compound; symmetry; method; result
monoclinic Sr6ZnN (strontium zinc nitride); C2/m; r²SCAN+rVV10; "energy above hull 71 meV/atom; cohesive energy 2.51 eV/atom; states at Fermi level 0.64 per eV per atom; unenhanced Sommerfeld coefficient 12.16 mJ/(mol K²); density 3.19 g/cm³"
orthorhombic intermetallic FeIr2; Fmmm; PBEsol+DMFT; electronic heat capacity coefficient γ 17.511 mJ/(mol K²)
Ho2ZnS4; Pnma; r²SCAN; "vibrational entropy (50 K) 28.7 J/(mol K); vibrational entropy (100 K) 79.1 J/(mol K); vibrational entropy (200 K) 166.6 J/(mol K); vibrational entropy (298 K) 228.2 J/(mol K); vibrational entropy (600 K) 345.1 J/(mol K); vibrational entropy (1000 K) 433.3 J/(mol K)"
orthorhombic Cd2Eu5Sb5F; Cmcm; r²SCAN+rVV10; "energy above hull 0.0 meV/atom; cohesive energy 3.66 eV/atom; states at Fermi level 0.33 per eV per atom; unenhanced Sommerfeld coefficient 10.3 mJ/(mol K²); density 7.32 g/cm³; formation energy with spin-orbit coupling -1.396 eV/atom"